Simulation summary

NpUCe₂N₄ [P2/m] by r2SCAN => states at Fermi level with spin-orbit coupling 0.86 per eV per atom
CrLa₂O₆(101) surface [C2/c], spin-paired calculation by r2SCAN => surface energy 0.6 J/m²
1L-ZrS₃ supported on Y(0001) by r2SCAN+rVV10 with HSE06 band edges (remark: the sheet didn't stay whole; this method failed a lab check: a barrier's change between two contacts, against spectra) => electron barrier 0.003 eV, hole barrier 2.02 eV
AuCd-type IrMo, neutral missing Mo atom (v_Mo), Mo-rich regime by r2SCAN => unrelaxed formation energy 3.57 eV, change of net moment 0.0 μB